According to r2SCAN, Ba2Ag(PO4)2 (C2/m, monoclinic) has a cell volume V (Z = 2) of 433.9 Å³.

At the r2SCAN level, BeCu2SnTe4 (beryllium copper tin telluride) (I-4, tetragonal) shows a unit-cell volume of 433.0 Å³ and a number of atoms in the cell of 16.

According to r2SCAN, AsNO (P32) has a volume of the unit cell (Z = 3) of 118.5 Å³.

According to r2SCAN, Lu3Y2Pt2In intermetallic (I-42m, tetragonal) has a unit cell volume (Z = 4) of 797.1 Å³ and a volume per atom of 24.91 Å³.

According to r2SCAN, W3O8 (tungsten oxide) (Pbam, orthorhombic) has a volume of the unit cell of 551.3 Å³ and a number of formula units Z of 4.

At the PBEsol level, Hf2CSi (Pmn21, orthorhombic) shows a volume of the conventional unit cell of 123.8 Å³ and a number of formula units Z of 2.

According to r2SCAN, AuAg2 (C2/m) has a unit-cell volume (Z = 2) of 103.9 Å³ and a volume per atom of 17.32 Å³.

According to PBEsol, MoAl12 intermetallic (Im-3, cubic) has a unit-cell volume (Z = 2) of 427.9 Å³ and a volume per atom of 16.46 Å³.

According to r2SCAN, Pd7Se4 (palladium selenide) (P21212, orthorhombic) has a volume of the unit cell (Z = 2) of 386.5 Å³.

At the r2SCAN level, TbOCl (P4/nmm, tetragonal) shows a unit-cell volume (6 atoms) of 103.0 Å³.

According to r2SCAN, CaNi intermetallic (R-3m, rhombohedral) has a unit cell volume (hexagonal axes, 18 atoms) of 343.4 Å³.

According to r2SCAN, Al2PoTe2 (Imm2) has a cell volume of 335.4 Å³, a number of atoms in the cell of 10 and a volume per atom of 33.54 Å³.

At the LDA level, Li2CuO2 (lithium copper oxide) (C2/c, monoclinic) shows a unit cell volume (Z = 4) of 191.8 Å³.

According to r2SCAN, SnSeS (P3m1, trigonal) has a cell volume (Z = 1) of 78.21 Å³ and a volume per atom of 26.07 Å³.

At the PBE level, Na3TlTe3 (sodium thallium telluride) (Pm-3m, cubic) shows a volume of the conventional unit cell of 251.4 Å³, a number of atoms in the cell of 7 and a volume per atom of 35.92 Å³.

According to PET-MAD-S 1.6 (machine-learned potential), PbSnSeTe (P2/m, monoclinic) has a unit cell volume of 250.8 Å³ and a number of formula units Z of 2.